DFT results

Crystal & Symmetry & Theory & Energy of formation [eV/atom] \\
\hline
orthorhombic Gd1 Hf1 Li1 O4 & Pnma & DFT-r2SCAN & -3.45 \\